First-principles data

formula; space group; functional; volume of the unit cell [Å³]; number of atoms in the cell; volume per atom [Å³]
triclinic Tl4Nb2S11; P-1, triclinic; vdW-DF3-opt2; 860.2; 34; 25.30